Calculations on Mo5VBa6O24 [P-1] with r2SCAN+U yield a unit-cell volume of 1203 Å³ and a number of atoms in the cell of 72.